First-principles data

With r²SCAN, we obtain for Sc3S4 (C2/m) a per-atom electron population of the occupied Sc(3d) states of 1.7, a per-atom electron population of the occupied S(3p) states of 4.8 and an EF-referenced center of mass of the occupied S 3p partial DOS of -4.40 eV.

With r²SCAN, we obtain for Ti6Co5Pd (Immm) a titanium 3d density of states at the Fermi energy per eV per titanium atom of 1.09, a cobalt 3d density of states at the Fermi energy per eV per cobalt atom of 0.25 and a palladium 4d density of states at the Fermi energy per eV per palladium atom of 0.41.

With LDA, we obtain for the (100) surface of Mg2Zn3S5 (I-4m2) (5.8 Å film) a surface electron affinity χ of 3.38 eV.

With r2SCAN+rVV10, we obtain for Ti2CS MAX phase a heat of formation of -1.47 eV atom⁻¹.

Calculations on Lu vacancy in zircon-type LuVO4 (I41/amd) with r2SCAN with HSE06 band edges (remark: further charges may be stable) yield a zero-phonon transition energy for electron capture by the q = -2 defect of 2.57 eV, a Franck–Condon shift for electron capture at charge -2 of 0.64 eV, an avg. phonon energy (e⁻ capture at q = -2) of 69 meV, a lower limit of the Huang-Rhys parameter for electron capture at q = -2 of 9.3, a classical activation energy for non-radiative electron capture by a centre of charge -2 of 1.45 eV and a PL peak position for radiative electron capture by the -2 charge state of 1.93 eV.

With HSE06, we obtain for CsLiPbF6 (P312) a computed bandgap energy of 5.61 eV.

With r2SCAN+rVV10, we obtain for Fr2U2S5 (Cmce) a hole effective mass along b of 7.8 m₀ and a hole effective mass along c of 7.9 m₀.

Calculations on CsMgUBr6 (P-31c) with r2SCAN+U shifted to the HSE06 gap yield an ordinary refractive index at 589 nm of 1.77 and a refractive index nc at 589 nm of 1.74.

Calculations on Ta5N6 (P63/mcm) with r²SCAN yield an unscreened plasma frequency of 3.07 eV, an rms Fermi velocity ⟨v_F²⟩^(1/2) of 3.29 ×10⁵ m/s, a bulk resistivity × electron mean free path of 18.0 ×10⁻¹⁶ Ω m², an ωp,min of 2.78 eV, a highest plasma frequency ωp in any direction of 3.57 eV and a resistivity scaling figure of merit ρλ for the best axis of 13.6 ×10⁻¹⁶ Ω m².

With HSE06, we obtain for calcium zirconate (CaZrO3) (Cmcm) a computed bandgap energy of 5.21 eV.

With GGA-PBEsol, we obtain for CdBiS2Br (C2/m) a highest Γ-point phonon frequency of the simulation cell of 303.0 cm-1.

Calculations on ScRu2Al2 (P4/mbm) with r²SCAN (remark: elastically unstable) yield a theoretical density of 6.60 g/cm3.

With r²SCAN, we obtain for YBO2Se (Cmc21) (300 K) a volumetric heat capacity at constant volume of 1.50 MJ/(m³ K).

Calculations on ScHfB4 (P6/mmm) with PBEsol+SOC yield a resistivity temperature coefficient α at 300 K of 0.54 % per K, a ρ(77 K) of 0.32 μΩ·cm, a 300 K resistivity of a 8 nm line along the most conductive of the three axes of 18 μΩ·cm, a current-weighted electron mean free path at 300 K of 19 nm, a Drude lifetime τD at T = 300 K of 24 fs and a κe (Wiedemann–Franz, 300 K) of 110 W/(m·K).

With r²SCAN, we obtain for Rb2SnTe3O12 (R-3m) a m* of holes parallel to the (001) plane of 4.9 m₀ and a hole effective mass along c of 2.3 m₀.

With HSE06, we obtain for Y3CoAl3Si2 (P-62m) an elastic modulus C33 of 194.9 GPa, an elastic modulus C44 of 109.4 GPa, a VRH Poisson's ratio of 0.185, a longitudinal acoustic velocity (polycrystalline average) of 6.768 km/s, an isotropic aggregate VS of 4.208 km/s and a θD from elastic constants of 520.6 K.

With r²SCAN, we obtain for ordered YSe0.5S0.5 (R3m) a quasi-static Q_LSPR (−ε1/ε2) at 633 nm of 0.70, a solar absorptance αs (opaque) of 47 %, a T_vis of a 10 nm film of 51 %, a spectral width of the hyperbolic regime of 0.00 eV and an avg. Im ε_inter for λ from 800 to 2500 nm of 33.

With r²SCAN, we obtain for Y4RuCu2In (R-3m) a CIELAB lightness L* of 74, a CIELAB a* of -1, a CIELAB b* of 4 and a CIE 1976 a,b chroma of 4.

Calculations on Rb2KAs2Cl9 (P321) with r2SCAN+rVV10 yield a computed bandgap energy of 2.57 eV.

Calculations on Ba2MnPtO6 (P-3m1) with r2SCAN+SOC yield a local orbital moment on Mn for spin quantisation along the a axis of -0.026 μ_B.

With r²SCAN, we obtain for ilmenite magnesium titanate a heat of formation of -3.23 eV atom⁻¹. Experiment gives it a formation enthalpy of -1571.1 kJ/mol (298 K).

With vdW-DF-cx, we obtain for C10H14N4NiO10 (P-1) (external pressure of 6 GPa) a largest local spin magnetic moment μ_spin of 1.540 μ_B.

With GGA-PBEsol, we obtain for manganese metastannate (MnSnO3) (R-3) (in the MgSnO3 lattice) a net magnetization of 1.00 μ_B/atom.

With GGA-PBEsol, we obtain for Hf substituting for Sr (8-fold site) in β-Sr2SiO4 (P21/c) (1 in 8) a substitution energy of 4.56 eV.

Calculations on Pb2FeWO6 (Fm-3m) with PET-OMat-S (machine-learned potential) (remark: without LO-TO splitting) yield an ω_max(Γ) of 831 cm-1.

Calculations on BiN3S4Cl4 (P-1) with r2SCAN+rVV10 yield an elastic stiffness C44 of 5.4 GPa, an elastic stiffness C55 of 10.4 GPa, an elastic stiffness C66 of 3.4 GPa, an elastic stiffness C14 of -0.4 GPa, an elastic stiffness C15 of -2.7 GPa and an elastic stiffness C16 of 1.9 GPa.

With r²SCAN, we obtain for TiNiGe (Pnma) (remark: metallic, and in good metals electrons carry most of the heat) a Pugh's ductility index (B/G) of 1.87, a longitudinal wave velocity of 6.38 km/s, a transverse wave speed cT of 3.57 km/s, a mean sound speed of 3.97 km/s, a Debye temperature of 494 K and a κ_min of 1.3 W/(m·K).

Calculations on Am6ZrO12 (R-3) with r²SCAN yield a Zr-site Vzz of 12.1 ×10²¹ V/m², an electric field gradient asymmetry η at the zirconium nucleus of 0.00, a magnitude of the Zr quadrupole coupling constant of 51.5 MHz and a maximum zirconium nuclear quadrupole resonance (NQR) frequency of 15.5 MHz.

Calculations on Mg5ZnO6 (C2/m) with HSE06 yield a computed bandgap energy of 5.50 eV.

With r2SCAN+rVV10 shifted to the HSE06 gap, we obtain for Ag2HgSeBr2 (Cmc21) a computed onset–gap separation (E_onset − E_gap) of 0.39 eV, a direct absorption edge (α = 10 μm⁻¹) of 3.28 eV, a 589 nm absorption coefficient due to k-conserving transitions of 0.00 per μm and an ideal PCE at 0.5 μm absorber thickness (direct transitions only) of 9.7 %.

Calculations on a neutral Pt vacancy in BaPt5 (P6/mmm) with r2SCAN with the RPA's correction yield a RPA-corrected platinum vacancy formation energy of 1.17 eV.

Calculations on diyttrium carbide (Y2C) (Cmcm) with GGA-PBEsol yield a min. optical phonon freq. at Γ (imag. as negative) of 80.81 cm-1.